Task: estimate the r²SCAN+U result for yttrium monoaluminate perovskite.
Answer: unit-cell volume 203.6 Å³ and number of formula units Z 4

Task: estimate the DFT (r2SCAN) result for ZrSi2-type hafnium disilicide.
Answer: unit-cell volume 194.2 Å³, number of formula units Z 4 and volume per atom 16.18 Å³

Task: estimate the DFT (r2SCAN) result for Ag2PtO4 (C2/m).
Answer: unit-cell volume (Z = 2) 180.5 Å³

Task: estimate the r²SCAN+rVV10 result for CuAsS2 (R-3).
Answer: unit-cell volume (hexagonal axes, Z = 18) 1449 Å³

Q: What does r²SCAN+rVV10 give for Ba4NbAs4 (P42/nmc)?
A: The unit-cell volume (18 atoms) is 615.6 Å³ and the volume per atom is 34.20 Å³.

Q: What does r²SCAN+D4 give for BaSr2O3 (C2/m)?
A: The unit-cell volume is 441.4 Å³ and the number of formula units Z is 4.

Task: estimate the PET-OMat-S+D3(BJ) (machine-learned potential) result for Janus SnSSe (P3m1).
Answer: unit-cell volume 72.76 Å³ and number of formula units Z 1

Task: estimate the DFT-PBEsol result for Li2KInF6 (Fm-3m).
Answer: unit-cell volume (40 atoms) 721.0 Å³ and volume per atom 18.03 Å³